{"formula": "LiAuF4", "sg": "P-42c", "xc": "DFT-r2SCAN", "total spin moment [μB/formula unit]": 0.00}
{"formula": "double perovskite La2ZnIrO6", "xc": "DFT-HSE06", "total spin moment [μB/formula unit]": 1.0}
{"formula": "orthorhombic Ba2CuO3", "sg": "Immm", "xc": "r²SCAN+rVV10", "total spin moment per formula unit [μB]": 0.00}
{"formula": "Cr3MnSe8", "sg": "R-3m", "xc": "DFT-HSE06", "total magnetization [μB per formula unit]": 10.11}
{"formula": "monoclinic Li2TeO3", "sg": "Cc", "xc": "r²SCANh", "net moment per formula unit [μB]": 0.00}
{"formula": "SbBr3", "sg": "Pnma", "xc": "HSE06+D3", "magnetic moment [μB/formula unit]": 0.00}
{"formula": "orthorhombic Co3NiB2", "sg": "Pma2", "xc": "DFT-r2SCAN", "total magnetic moment [μB/formula unit]": 0.00}
{"formula": "orthorhombic KBaPt2", "sg": "Pmmn", "xc": "DFT-PBE", "net magnetic moment [μB per formula unit]": 0.00}
{"formula": "shandite-type Ni3Tl2S2", "xc": "r²SCAN+rVV10", "remark": "the magnetic order is undecided", "total spin moment [μB/formula unit]": 0.43}
{"formula": "rhombohedral Na4CrPtF12", "sg": "R-3m", "xc": "DFT-PBE", "remark": "another spin order may be lower", "magnetic moment [μB/formula unit]": 2.00}
{"formula": "hexagonal SrYNi2P2", "sg": "P6_3/mmc", "xc": "DFT-r2SCAN", "total magnetic moment [μB/formula unit]": 0.00}
{"formula": "monoclinic FeTaTe2", "sg": "P2_1/c", "xc": "r²SCAN+rVV10", "total magnetic moment per formula unit [μB]": 2.0}